SrCaCu2As2 in P-3m1, no. 164; PBEsol; average DOS within approximately ±0.2 eV of the Fermi level: 0.125 states/eV per atom; Voigt–Reuss–Hill shear modulus: 46.59 GPa; Hill-averaged Young's modulus: 113.8 GPa; elastic tensor component C11: 166.3 GPa; elastic tensor component C12: 44.09 GPa; elastic tensor component C13: 34.91 GPa